Simulation summary

[r2SCAN+rVV10 shifted to the HSE06 gap] GaHPo (Cm): refractive index along the c axis at 589 nm = 2.95, na(589 nm) = 3.46, refractive index along the b axis at 589 nm = 3.47
[r2SCAN shifted to the HSE06 gap] LiNa3S6Zr2 (C2/m): refractive index along c* at a wavelength of 589 nm = 2.48, refractive index along the b axis at 589 nm = 2.72, na(589 nm) = 2.73